Calculated properties

KNbO2 [P63/mmc] by r2SCANh -> unit cell volume 100.2 Å³, number of formula units Z 2, volume per atom 12.53 Å³
MnCN2 [Pnma] by r2SCAN+rVV10 -> unit cell volume 174.6 Å³, number of atoms in the cell 16, volume per atom 10.91 Å³
Zr2HfC3 [Immm] by PBEsol -> unit cell volume (12 atoms) 150.7 Å³, volume per atom 12.55 Å³
Zr3NbGa2C2 [P3m1] by PBEsol -> unit cell volume 127.3 Å³, number of formula units Z 1
InAl4N5 [Imm2] by r²SCAN -> unit cell volume 226.1 Å³, number of formula units Z 2
tetragonal PdO by PET-OMat-S (machine-learned potential) -> unit cell volume (4 atoms) 51.42 Å³
SrCaZn2Cl8 [I-4] by r²SCAN -> unit cell volume 585.5 Å³, number of atoms in the cell 24
Al3As2Sb [I-4m2] by PBEsol (remark: doubtful) -> unit cell volume 299.4 Å³, number of formula units Z 2
Ca3Al3Sn2SbO14 [P321] by PBEsol -> unit cell volume 293.3 Å³, number of atoms in the cell 23
MgSn5 [R32] by PBEsol -> unit cell volume (hexagonal axes) 456.4 Å³, number of formula units Z 3, volume per atom 25.36 Å³
Ti3HfCN3 [P4mm] by PBEsol -> unit cell volume 80.70 Å³, number of atoms in the cell 8
CsPuVS4 [P21/m] by r2SCAN+rVV10 -> unit cell volume 378.8 Å³, number of formula units Z 2
CrB-type SrSi [Cmcm] by PET-MAD-S 1.6 (machine-learned potential) -> unit cell volume (8 atoms) 222.0 Å³
SnMoSe3Te [P3m1] by vdW-DF-cx -> unit cell volume 144.7 Å³, number of formula units Z 1, volume per atom 24.11 Å³
NiAuSn8Sb10 [Cmmm] by HSE06 -> unit cell volume 1080 Å³, number of formula units Z 2
BaTaO3 [Pm-3m] by PBEsol -> unit cell volume 67.74 Å³, number of atoms in the cell 5
ZrZn2Sb [I-4m2] by PET-MAD-S 1.6 (machine-learned potential) -> unit cell volume (Z = 2) 149.1 Å³
Ni2CuAl5 [R3m] by MACE-MPA-0 (machine-learned potential) -> unit cell volume (hexagonal axes) 335.8 Å³, number of formula units Z 3, volume per atom 13.99 Å³
NH4BF4 [F-43m] by r2SCAN+rVV10 -> unit cell volume 467.6 Å³, number of atoms in the cell 40
Ca2CuNiSi4 [Imm2] by PBEsol -> unit cell volume (32 atoms) 554.6 Å³
Cu2HOCl [P4mm] by r2SCAN+D3(BJ) -> unit cell volume 63.72 Å³, number of formula units Z 1, volume per atom 12.74 Å³
Zn2OCl2 [P-3m1] by HSE06+D3 -> unit cell volume 80.87 Å³, number of formula units Z 1
CdHgSe2 [P-4m2] by PET-OMAD-S (machine-learned potential) -> unit cell volume 113.9 Å³, number of formula units Z 1
Ca2ZrO4 [Pbam] by r2SCAN+D3(BJ)-ATM -> unit cell volume 183.7 Å³, number of atoms in the cell 14
cubic SrSnO3 [Pm-3m] by LDA -> unit cell volume 65.05 Å³, number of formula units Z 1
AgCN [R3m] by HSE06+D3 -> unit cell volume (hexagonal axes, Z = 3) 160.6 Å³
Lu3Si5N9O [Pbcm] by SevenNet-0 (machine-learned potential) -> unit cell volume (Z = 4) 840.7 Å³, volume per atom 11.68 Å³
CaPt [Cmcm] by PBE -> unit cell volume (8 atoms) 186.8 Å³
HfTi2P [Cmcm] by r²SCAN -> unit cell volume (Z = 4) 264.8 Å³
SnSiO4 [I41md] by MACE-MPA-0 (machine-learned potential) -> unit cell volume 247.6 Å³, number of formula units Z 4
Co9S8 [Fm-3m] by PET-OMAD-S (machine-learned potential) -> unit cell volume 894.1 Å³, number of atoms in the cell 68
AuTiRuO6 [P2/m] by r²SCAN -> unit cell volume 197.3 Å³, number of formula units Z 2